DFT results

compound; symmetry; case; functional; remark; result
trigonal ZrS2 (0001) deposited on tetragonal Cu2CdSiTe4 (001); -; -; r2SCAN+rVV10; -; "work of separation W_sep 0.379 J/m^2; minimum distance across the interface d_min 2.27 angstrom; dipole potential step across the interface 0.874 eV"
K2CoWO2(PO4)2; P41212; -; r2SCAN+U; -; "energy above hull (E_hull) 0.0 meV atom⁻¹; ρ 3.94 g/cm^3"
RbLuSiS4; Pnma; -; r2SCAN+rVV10 shifted to the HSE06 gap; -; "direct optical absorption onset E_onset at 1 μm⁻¹ 4.13 eV; theoretical absorption onset energy minus bandgap 0.48 eV; direct optical absorption onset E_onset at 10 μm⁻¹ 4.63 eV; 589 nm absorption coefficient due to k-conserving transitions 0.00 per μm; ideal PCE at 0.5 μm absorber thickness (direct transitions only) 0.0 %"
CaLaSeS; R3m; -; r2SCAN+rVV10; metallic, and in good metals electrons carry most of the heat; "bulk modulus divided by modulus of rigidity 1.71; longitudinal sound velocity 5.05 km/s; transverse sound velocity 2.90 km/s; average elastic wave velocity vm 3.22 km/s; Debye temperature 326 K; amorphous limit of the lattice thermal conductivity 0.70 W m-1 K-1"
C14H13N5O5; P-1; sulfur dopant on an oxygen site (S_{O}), chemical potentials from equilibrium with the compound's decomposition products, position 2i, (x, y, z) = (0.35, 0.43, 0.18); r2SCAN+rVV10 with HSE06 band edges; Its formation energy is below zero at every Fermi level, so either the crystal takes up this defect in bulk, or a competing phase that would limit it isn't listed; "defect formation energy of the 0 charge state for EF at the valence band edge -0.48 eV; defect formation energy of the -1 charge state for EF at the valence band edge 2.29 eV"
La2AgGa10; C2/m; -; r2SCAN+SOC; -; density of states within about 0.4 eV of the Fermi energy 0.276 states/eV per atom
LaNiPtAl; R3m; -; r²SCAN; -; "11 component of the elastic stiffness tensor in Voigt notation 164 GPa; 12 component of the elastic stiffness tensor in Voigt notation 67.4 GPa; 13 component of the elastic stiffness tensor in Voigt notation 70.6 GPa; 33 component of the elastic stiffness tensor in Voigt notation 130 GPa; 44 component of the elastic stiffness tensor in Voigt notation 20.5 GPa; 14 component of the elastic stiffness tensor in Voigt notation -6.9 GPa"
AgAuAl2Te4; I-42m; -; r2SCAN+rVV10 and r2SCAN; -; "position of the strongest infrared absorption band 274 cm-1; IR intensity of the most intense mode 1220 km/mol; sum of infrared (IR) band intensities 1721 km/mol; highest polar longitudinal optical phonon frequency 351 cm-1"
Ag2CdSiTe2Se2; Fmm2; -; r2SCAN + spin-orbit coupling; The undoped crystal's own electrons and holes change the coefficient by 10 μV/K or more up to 10¹⁸ per cm³ at 600 K and up to 10¹⁹ at 900 K, and the second set's often at heavier doping and lower temperature too. Those values, of which some even have their sign reversed, hang on the gap, and on giving electrons and holes the same relaxation time. r2SCAN usually makes a gap too narrow. HSE06 gives these bands a gap of 0.91 eV; "intrinsic conductivity per unit relaxation time (σ/τ) at room temperature 0.00024 ×10¹⁸ per Ω m s; intrinsic conductivity per unit relaxation time (σ/τ) at T = 600 K 0.055 ×10¹⁸ per Ω m s; intrinsic conductivity per unit relaxation time (σ/τ) at T = 900 K 0.42 ×10¹⁸ per Ω m s"
RbOsF6; R-3; -; r²SCAN; -; lowest zone-center optical phonon frequency (negative if imaginary) 75.41 cm-1
CaVMnP2; I-4m2; -; r²SCAN; -; formation energy per atom -0.95 eV atom⁻¹
HfNb2Zr3GeSi2; Amm2; -; r²SCAN; -; cell volume per atom 18.7 Å³/atom